Simulation summary

crystal, space group, system, functional, result
Ca2B2O5, P21/c, conduction electrons, HSE06 + spin-orbit coupling, Seebeck coefficient at 900 K (doping 1e+18 per cm³) -555 μV/K; Seebeck coefficient at 900 K (doping 1e+19 per cm³) -358 μV/K; Seebeck coefficient at 900 K (doping 1e+20 per cm³) -174 μV/K
Ba2InO3F, P4/nmm, conduction electrons, r2SCAN + spin-orbit coupling, Seebeck coefficient at 900 K (doping 1e+18 per cm³) -535 μV/K; Seebeck coefficient at 900 K (doping 1e+19 per cm³) -339 μV/K; Seebeck coefficient at 900 K (doping 1e+20 per cm³) -163 μV/K
Bi2O2(SO3), P1, valence-band holes, r2SCAN + spin-orbit coupling, Seebeck coefficient at 900 K (doping 1e+18 per cm³) 678 μV/K; Seebeck coefficient at 900 K (doping 1e+19 per cm³) 480 μV/K; Seebeck coefficient at 900 K (doping 1e+20 per cm³) 286 μV/K; Seebeck coefficient at 900 K (doping 1e+21 per cm³) 122 μV/K
ZnIn2SeS3, P2/m, valence-band holes, r2SCAN + spin-orbit coupling, Seebeck coefficient at 900 K (doping 1e+18 per cm³) 696 μV/K; Seebeck coefficient at 900 K (doping 1e+19 per cm³) 498 μV/K; Seebeck coefficient at 900 K (doping 1e+20 per cm³) 305 μV/K; Seebeck coefficient at 900 K (doping 1e+21 per cm³) 139 μV/K
Li2Sr6Cr2ON8, P-1, valence-band holes, r2SCAN + spin-orbit coupling, Seebeck coefficient at 900 K (doping 1e+18 per cm³) 803 μV/K; Seebeck coefficient at 900 K (doping 1e+19 per cm³) 605 μV/K; Seebeck coefficient at 900 K (doping 1e+20 per cm³) 406 μV/K; Seebeck coefficient at 900 K (doping 1e+21 per cm³) 208 μV/K
BaBi2F8, C2/m, holes, HSE06 + spin-orbit coupling, Seebeck coefficient at 900 K (doping 1e+18 per cm³) 735 μV/K; Seebeck coefficient at 900 K (doping 1e+19 per cm³) 536 μV/K; Seebeck coefficient at 900 K (doping 1e+20 per cm³) 338 μV/K; Seebeck coefficient at 900 K (doping 1e+21 per cm³) 145 μV/K
MgInAlS4, I-4, conduction electrons, r2SCAN + spin-orbit coupling, Seebeck coefficient at 900 K (doping 1e+18 per cm³) -498 μV/K; Seebeck coefficient at 900 K (doping 1e+19 per cm³) -303 μV/K; Seebeck coefficient at 900 K (doping 1e+20 per cm³) -132 μV/K
Ge4SiS6, Cc, conduction electrons, HSE06 + spin-orbit coupling, Seebeck coefficient at 900 K (doping 1e+18 per cm³) -700 μV/K; Seebeck coefficient at 900 K (doping 1e+19 per cm³) -502 μV/K; Seebeck coefficient at 900 K (doping 1e+20 per cm³) -305 μV/K; Seebeck coefficient at 900 K (doping 1e+21 per cm³) -119 μV/K